{"compound": "lanthanum substitutional impurity on the silicon site at the interface between SiO2 and 4H-SiC(0001)", "system": "impurity sheet density 1.74×10¹⁴ cm⁻²", "method": "r2SCAN", "remark": "energies inside the oxide are probably several eV too high; an idealized interface; this method failed its lab check", "energy relative to the main interface site (in place of Si, in the interior of 4H-SiC) [eV]": 5.35, "energy relative to the main interface site (in place of Si, in the fifth atomic layer of 4H-SiC) [eV]": 5.22, "energy relative to the main interface site (in place of Si, in the third atomic layer of 4H-SiC) [eV]": 4.50, "energy relative to the main interface site (in place of Si, in the interface) [eV]": 0.00, "energy relative to the main interface site (in place of Si, in the interior of SiO2) [eV]": 2.57}
{"compound": "In in place of Si at the interface of TiSi(111) on Si(001)", "system": "1.12×10¹⁴ per cm²", "method": "r2SCAN", "remark": "a nearly equal site gives another shift; an idealized interface; this method failed its lab check", "energy relative to the main interface site (in place of Si, in the interior of Si) [eV]": 1.16, "energy relative to the main interface site (in place of Si, in the seventh atomic layer of Si) [eV]": 1.02, "energy relative to the main interface site (in place of Si, in the third atomic layer of Si) [eV]": 0.62, "energy relative to the main interface site (in place of Si, in the second atomic layer of Si) [eV]": 0.00, "energy relative to the main interface site (in place of Si, in the first atomic layer of Si) [eV]": 0.00, "energy relative to the main interface site (in place of Si, in the interior of TiSi) [eV]": 1.92}
{"compound": "La replacing Si at the interface between Si(001) and SiO2, abrupt interface structure", "system": "impurity sheet density 1.69×10¹⁴ cm⁻²", "method": "r2SCAN", "remark": "energies inside the insulator are largely the cost of charging the slab; a lone dopant may differ; an idealized interface; this method failed its lab check", "energy relative to the main interface site (in place of Si, in the interior of Si) [eV]": 2.32, "energy relative to the main interface site (in place of Si, in the sixth atomic layer of Si) [eV]": 2.35, "energy relative to the main interface site (in place of Si, in the third atomic layer of Si) [eV]": 2.44, "energy relative to the main interface site (in place of Si, in the first atomic layer of Si) [eV]": 0.28, "energy relative to the main interface site (in place of Si, in the interface) [eV]": 0.00, "energy relative to the main interface site (in place of Si, in the interior of SiO2) [eV]": 2.82}
{"compound": "substitutional Co on the Ni site at the NiSi(101)/Si(111) interface", "system": "impurity sheet density 1.95×10¹⁴ cm⁻²", "method": "r2SCAN", "remark": "an idealized interface; this method failed its lab check", "energy relative to the main interface site (as an interstitial, in the interior of Si) [eV]": 2.68, "energy relative to the main interface site (in place of Ni, in the second atomic layer of NiSi) [eV]": 0.00, "energy relative to the main interface site (in place of Ni, in the interior of NiSi) [eV]": 0.15}
{"compound": "substitutional B on the Si site at the TiSi(111)/Si(001) interface", "system": "impurity sheet density 1.12×10¹⁴ cm⁻²", "method": "r2SCAN", "remark": "an idealized interface; this method failed its lab check", "energy relative to the main interface site (in place of Si, in the interior of Si) [eV]": 1.06, "energy relative to the main interface site (in place of Si, in the seventh atomic layer of Si) [eV]": 0.89, "energy relative to the main interface site (in place of Si, in the third atomic layer of Si) [eV]": 0.36, "energy relative to the main interface site (in place of Si, in the second atomic layer of Si) [eV]": 0.37, "energy relative to the main interface site (in place of Si, in the first atomic layer of Si) [eV]": 0.53, "energy relative to the main interface site (in place of Si, in the first atomic layer of TiSi) [eV]": 0.00}
{"compound": "substitutional Te on the Si site at the TiSi(001)/Si(111) interface", "system": "impurity sheet density 1.95×10¹⁴ cm⁻²", "method": "HSE06", "remark": "the contact is strongly strained; this method puts another site lower; a lone dopant may differ; an idealized interface; the same calculation in r2SCAN failed its lab check", "energy relative to the main interface site (in place of Si, in the interior of Si) [eV]": 1.24, "energy relative to the main interface site (in place of Si, in the third atomic layer of Si) [eV]": 1.00, "energy relative to the main interface site (in place of Si, in the first atomic layer of Si) [eV]": -0.14, "energy relative to the main interface site (in place of Si, in the first atomic layer of TiSi) [eV]": 0.00, "energy relative to the main interface site (in place of Si, in the interior of TiSi) [eV]": 1.11}
{"compound": "substitutional Sb on the Si site at the Ti5Si3(0001)/Si(111) interface", "system": "impurity sheet density 1.95×10¹⁴ cm⁻²", "method": "r2SCAN", "remark": "the contact is strongly strained; a lone dopant may differ; an idealized interface; this method failed its lab check", "energy relative to the main interface site (in place of Si, in the interior of Ti5Si3) [eV]": 0.42}
{"compound": "N in place of Ge or Si at the interface of NiSi0.5Ge0.5(10-1) on Si0.5Ge0.5(111)", "system": "1.88×10¹⁴ per cm²", "method": "r2SCAN", "remark": "another sort of site lies lower; a nearly equal site gives another shift; an idealized interface; this method failed its lab check", "energy relative to the main interface site (as an interstitial, in the interface) [eV]": -0.77, "energy relative to the main interface site (in place of Si, in the interface) [eV]": 0.07, "energy relative to the main interface site (in place of Ge, in the first atomic layer of NiSi0.5Ge0.5) [eV]": 0.00, "energy relative to the main interface site (in place of Ni, in the interior of NiSi0.5Ge0.5) [eV]": 0.88, "energy relative to the main interface site (in place of Si, in the interior of NiSi0.5Ge0.5) [eV]": 2.80, "energy relative to the main interface site (in place of Ge, in the interior of NiSi0.5Ge0.5) [eV]": 2.69}
{"compound": "interstitial hydrogen at an abrupt SiO2/Si(110) interface", "system": "impurity sheet density 1.59×10¹⁴ cm⁻²", "method": "HSE06", "remark": "another sort of site lies lower; a nearly equal site gives another shift; energies inside the oxide are probably several eV too high; an idealized interface; this method failed its lab check", "energy relative to the main interface site (as an interstitial, in the interior of Si) [eV]": 0.23, "energy relative to the main interface site (as an interstitial, in the interface) [eV]": 0.00, "energy relative to the main interface site (in place of O, in the interface) [eV]": -1.37, "energy relative to the main interface site (as an interstitial, in the interior of SiO2) [eV]": 0.78}
{"compound": "Ge replacing Si at the interface between Si(001) and SiO2, abrupt interface structure", "system": "impurity sheet density 1.69×10¹⁴ cm⁻²", "method": "r2SCAN", "remark": "energies inside the oxide are probably several eV too high; an idealized interface; this method failed its lab check", "energy relative to the main interface site (in place of Si, in the interior of Si) [eV]": 0.06, "energy relative to the main interface site (in place of Si, in the sixth atomic layer of Si) [eV]": 0.06, "energy relative to the main interface site (in place of Si, in the third atomic layer of Si) [eV]": 0.06, "energy relative to the main interface site (in place of Si, in the second atomic layer of Si) [eV]": 0.00, "energy relative to the main interface site (in place of Si, in the first atomic layer of Si) [eV]": 1.63, "energy relative to the main interface site (in place of O, in the interior of SiO2) [eV]": 2.76}
{"compound": "interstitial O at the GaAs/Ge(110) interface", "system": "impurity sheet density 1.46×10¹⁴ cm⁻²", "method": "HSE06", "energy relative to the main interface site (as an interstitial, in the interior of Ge) [eV]": 0.22, "energy relative to the main interface site (as an interstitial, in the interface) [eV]": 0.00, "energy relative to the main interface site (as an interstitial, in the interior of GaAs) [eV]": 0.70}
{"compound": "S in place of N at the interface of AlN on GaN(0001)", "system": "2.85×10¹⁴ per cm²", "method": "r2SCAN", "energy relative to the main interface site (in place of N, in the interior of GaN) [eV]": -0.06, "energy relative to the main interface site (in place of N, in the sixth atomic layer of GaN) [eV]": -0.02, "energy relative to the main interface site (in place of N, in the fourth atomic layer of GaN) [eV]": 0.00, "energy relative to the main interface site (in place of N, in the second atomic layer of GaN) [eV]": 0.10, "energy relative to the main interface site (in place of N, in the first atomic layer of AlN) [eV]": 0.42, "energy relative to the main interface site (in place of N, in the interior of AlN) [eV]": 0.66}